Calculated properties

Formula & Symmetry & Functional & Result \\
\hline
CaPtCu₄ & No. 187 & PET-OMAD-S (machine-learned potential) & cell volume 90.71 Å³; number of atoms in the cell 6 \\
MgMn₄P₂ & No. 65 & r2SCAN & conventional cell volume 208.5 Å³; number of formula units Z 2 \\
rock-salt LaS & - & PBE & unit cell volume (Z = 4) 203.1 Å³ \\
Hf2Zr2SnS10 & C2/m & rVV10 & conventional cell volume (30 atoms) 695.2 Å³ \\
Mg₃AgCu₂ & No. 123 & r2SCAN & unit cell volume (Z = 1) 96.89 Å³ \\
LiY₄AlSi₂ & No. 140 & r2SCAN & volume of the unit cell (Z = 4) 777.6 Å³ \\
Mg₂Sc₂Se₅ & No. 12 & r²SCAN+rVV10 & cell volume (Z = 4) 808.6 Å³ \\
Cr2WHfN4 & P3m1 & SevenNet-l3i5 (machine-learned potential) & cell volume V 156.9 Å³; number of atoms in the cell 16 \\
orpiment (As₂S₃) & - & PET-OMATPES (a learned potential that was trained on r²SCAN), at its own relaxed structure and not DFT's & conventional cell volume (20 atoms) 519.4 Å³ \\
Cd2SeTe & P3m1 & PBEsol+D3(BJ) & volume of the unit cell 119.0 Å³; number of atoms in the cell 4 \\
Lu2TaAlC2 & P63/mmc & r2SCAN & volume of the unit cell (Z = 2) 192.1 Å³ \\
C₆H₁₂O₂ & No. 2 & r²SCAN+rVV10 & unit-cell volume (Z = 2) 324.8 Å³ \\